DFT results

Crystal, Symmetry, Case, Theory, Remark, Result
Sr2GeO4, P21/c, holes, r2SCAN + SOC, "The holes are so heavy that they may hop rather than move in bands, which the calculation assumes", "S (300 K, doping 1e+18 cm⁻³) 783 uV/K; S (300 K, doping 1e+19 cm⁻³) 585 uV/K; S (300 K, doping 1e+20 cm⁻³) 386 uV/K; S (300 K, doping 1e+21 cm⁻³) 180 uV/K"
Mg2Si2AsP3, C2, electrons as charge carriers, r2SCAN + SOC, -, "S (300 K, doping 1e+18 cm⁻³) -360 uV/K; S (300 K, doping 1e+19 cm⁻³) -174 uV/K; S (300 K, doping 1e+20 cm⁻³) -54 uV/K"
CsLi2(OH)3, P21/m, electrons as charge carriers, r2SCAN + SOC, -, "S (300 K, doping 1e+18 cm⁻³) -408 uV/K; S (300 K, doping 1e+19 cm⁻³) -217 uV/K; S (300 K, doping 1e+20 cm⁻³) -71 uV/K"
CaMgNiH4, P213, electrons, HSE06 + SOC, -, "S (300 K, doping 1e+18 cm⁻³) -699 uV/K; S (300 K, doping 1e+19 cm⁻³) -501 uV/K; S (300 K, doping 1e+20 cm⁻³) -304 uV/K; S (300 K, doping 1e+21 cm⁻³) -122 uV/K"
ordered inverse spinel dizinc stannate, P4122, mobile holes (h⁺), r2SCAN + SOC, -, "S (300 K, doping 1e+18 cm⁻³) 785 uV/K; S (300 K, doping 1e+19 cm⁻³) 587 uV/K; S (300 K, doping 1e+20 cm⁻³) 390 uV/K; S (300 K, doping 1e+21 cm⁻³) 198 uV/K"
CsCu2ICl2, P21/m, electrons as charge carriers, HSE06 + SOC, -, "S (300 K, doping 1e+18 cm⁻³) -375 uV/K; S (300 K, doping 1e+19 cm⁻³) -187 uV/K; S (300 K, doping 1e+20 cm⁻³) -56 uV/K"
SbSe2, C2/m, electrons as charge carriers, r2SCAN + SOC, "The undoped crystal's own electrons and holes change the coefficient by 10 μV/K or more up to 10¹⁸ per cm³ at 900 K, and the second set's often at heavier doping and lower temperature too. Those values hang on the gap, and on giving electrons and holes the same relaxation time. r2SCAN usually makes a gap too narrow. HSE06 gives these bands a gap of 1.14 eV", "S (300 K, doping 1e+18 cm⁻³) -412 uV/K; S (300 K, doping 1e+19 cm⁻³) -221 uV/K; S (300 K, doping 1e+20 cm⁻³) -88 uV/K; S (300 K, doping 1e+21 cm⁻³) -37 uV/K"
wolframite-type ScNbO4, P2/c, electrons, r2SCAN + SOC, -, "S (300 K, doping 1e+18 cm⁻³) -622 uV/K; S (300 K, doping 1e+19 cm⁻³) -426 uV/K; S (300 K, doping 1e+20 cm⁻³) -247 uV/K; S (300 K, doping 1e+21 cm⁻³) -140 uV/K"
SrBi2Ta2O9, Cmc21, electrons, r2SCAN + SOC, -, "S (300 K, doping 1e+18 cm⁻³) -542 uV/K; S (300 K, doping 1e+19 cm⁻³) -344 uV/K; S (300 K, doping 1e+20 cm⁻³) -155 uV/K; S (300 K, doping 1e+21 cm⁻³) -51 uV/K"
CsCl-type LiAg, -, electrons as charge carriers, r2SCAN + SOC, "The undoped crystal's own electrons and holes change the coefficient by 10 μV/K or more up to 10²¹ per cm³ at 300 K, up to 10²¹ at 600 K and up to 10²¹ at 900 K, and the second set's often at heavier doping and lower temperature too. Those values hang on the overlap, and on giving electrons and holes the same relaxation time. r2SCAN can close a real gap. HSE06 gives these bands no gap", "S (300 K, doping 1e+18 cm⁻³) -3 uV/K; S (300 K, doping 1e+19 cm⁻³) -3 uV/K; S (300 K, doping 1e+20 cm⁻³) -3 uV/K; S (300 K, doping 1e+21 cm⁻³) -3 uV/K"
CaPdF6, R-3, mobile holes (h⁺), r2SCAN + SOC, "The holes are so heavy that they may hop rather than move in bands, which the calculation assumes", "S (300 K, doping 1e+18 cm⁻³) 843 uV/K; S (300 K, doping 1e+19 cm⁻³) 645 uV/K; S (300 K, doping 1e+20 cm⁻³) 446 uV/K; S (300 K, doping 1e+21 cm⁻³) 246 uV/K"
Sr3Al3N5, P-1, mobile holes (h⁺), HSE06 + SOC, -, "S (300 K, doping 1e+18 cm⁻³) 682 uV/K; S (300 K, doping 1e+19 cm⁻³) 484 uV/K; S (300 K, doping 1e+20 cm⁻³) 286 uV/K; S (300 K, doping 1e+21 cm⁻³) 93 uV/K"